Simulation summary

We ran r2SCAN meta-GGA on Hf3Ir6LiMg2 (space group Immm) and found that its unit-cell volume (24 atoms) is 376.5 Å³ and its volume per atom is 15.69 Å³.
When HgSSeZn (space group P3m1) is calculated with vdW-DF2, the unit-cell volume is 110.8 Å³ and the number of formula units Z is 1.
We ran MACE-MPA-0 (machine-learned potential) on AgAl (space group R-3m) and found that its unit-cell volume (hexagonal axes, 6 atoms) is 101.1 Å³.
When GeS (space group P2_1/m) is calculated with optB86b-vdW, the unit-cell volume is 167.0 Å³ and the number of formula units Z is 4.